Q: What does r²SCAN give for Mo2N [I41/amd, #141]?
A: The Wulff shape elongation is 1, the equilibrium crystal shape (ECS) flatness is 1.016, the largest {hkl} Wulff area fraction is 26 %, the area-weighted mean surface energy from the Wulff construction is 2.19 J m-2, the E_form (5 nm NP) is -0.111 eV per atom and the Wadell sphericity of the Wulff polyhedron is 0.94.

Task: estimate the r2SCAN+rVV10 result for MgB4 [Pnma, #62].
Answer: Wulff shape elongation 1.001, equilibrium crystal shape (ECS) flatness 1.24, largest {hkl} Wulff area fraction 31 %, area-weighted mean surface energy from the Wulff construction 2.30 J m-2, E_form (5 nm NP) -0.012 eV per atom and Wadell sphericity of the Wulff polyhedron 0.95

Task: estimate the r²SCAN result for Nb6Mn3O11 [P-3m1, #164].
Answer: Wulff shape elongation 1, equilibrium crystal shape (ECS) flatness 1.22, area-weighted mean surface energy from the Wulff construction 1.51 J m-2 and E_form (5 nm NP) -2.218 eV per atom

Q: What does r²SCAN give for 6H-IrSrO3?
A: The Wulff shape elongation is 1.26, the equilibrium crystal shape (ECS) flatness is 1.05, the largest {hkl} Wulff area fraction is 18 %, the area-weighted mean surface energy from the Wulff construction is 1.141 J m-2, the E_form (5 nm NP) is -1.695 eV per atom and the Wadell sphericity of the Wulff polyhedron is 0.95.